DFT results

formula & symmetry & functional & Drude plasma frequency [eV] & root mean square (RMS) electron velocity on the Fermi surface [×10⁵ m/s] & product of resistivity and mean free path [×10⁻¹⁶ Ω m²] & lowest free-carrier plasma energy [eV] & plasma frequency along the direction where it is highest [eV] & product of resistivity and electron mean free path along the most favourable axis [×10⁻¹⁶ Ω m²] \\
\hline
tetragonal Ru$_{2}$AlSn & P4/mmm & r2SCAN meta-GGA & 5.96 & 7.98 & 12.0 & 5.69 & 6.09 & 11.5 \\
tetragonal ZrPt$_{2}$In$_{7}$ & I4/mmm & r2SCAN meta-GGA & 5.04 & 8.67 & 18.2 & 3.32 & 5.71 & 14.5 \\
monoclinic Nb$_{2}$Ru$_{3}$Zn$_{2}$ & C2/m & r2SCAN meta-GGA & 3.03 & 3.29 & 20.3 & 2.70 & 3.61 & 14.5 \\
tetragonal CaHfPd$_{6}$ & P4/mmm & r2SCAN meta-GGA & 3.90 & 4.78 & 18.2 & 3.79 & 4.11 & 18.0 \\
trigonal Co$_{4}$Ni$_{7}$Cu & P$\bar{3}$m1 & r2SCAN meta-GGA & 6.92 & 4.57 & 5.91 & 5.49 & 7.53 & 4.57 \\
hexagonal Ca$_{2}$Mg$_{6}$Zn$_{3}$ & P$\bar{6}$2m & r2SCAN meta-GGA & 5.09 & 6.34 & 13.2 & 4.26 & 6.43 & 9.29 \\
rhombohedral BaZnGa$_{2}$ & R$\bar{3}$m & r2SCAN meta-GGA & 4.26 & 6.17 & 18.7 & 3.13 & 4.73 & 16.3 \\
orthorhombic Y$_{3}$ScTe$_{4}$ & Cmmm & r²SCAN+rVV10 & 5.09 & 6.73 & 13.4 & 5.05 & 5.13 & 13.2 \\